Compound; Symmetry; Theory; Remark; Net magnetic moment [μB/formula unit]
Ti7Pb3O20; Cmmm; r²SCAN+rVV10; -; 0.00
Pt4PdCo7; P-1; BEEF-vdW; another spin order may be lower; 14.15
TbNaP2S6; P-1; r²SCAN; 4f moments left out; 0.00
La2Ti2SiO9; C2/m; r²SCAN; -; 0.00
Cd26NaSe26I; F-43m; HSEsol; -; 0.00
Cu3O2F2; P21/c; r²SCAN; -; 0.00
ThPtZn; Pnma; r²SCAN; -; 0.00
VCa6S8; Fm-3m; PBEsol; another spin order may be lower; 1.00
RuCd7Ag16Si8Te8Se24; Cm; r²SCAN+rVV10; -; 0.00
NiTeO4; P21/c; r²SCAN+U; -; 0.00
LuRu2Ge2; I4/mmm; r²SCAN+rVV10; -; 0.00
tongbaite (chrome carbide); -; revTPSS; -; 0.00
FeMgLi2F6; P1; r²SCAN+U; -; 4.0
Co2SmSi2; I4/mmm; r²SCAN; other calculations of this phase find no net moment; 5.74
o-yttrium manganite; -; r²SCAN; -; 0.00
Ti17S20; R3m; r²SCAN; the magnetic order is undecided; 2.34
CrRuIrGa; F-43m; r²SCAN; not the ground state; 2.06
Nb3SrO6; Immm; r²SCAN; -; 0.64
H3PO2Cl; P1; r²SCAN+D4; -; 0.00
Dy3GaS6; Cmc21; HSE06+D3; 4f moments left out; 0.00
lithium manganese borate; Cc; r²SCAN+U; -; 0.00
Cr5SiB2; I4/mcm; r²SCAN; -; 0.00
Ni3Fe3B2; P21; r²SCAN; -; 8.30
Ni15Pt; P-6m2; r²SCAN; another spin order may be lower; 11.86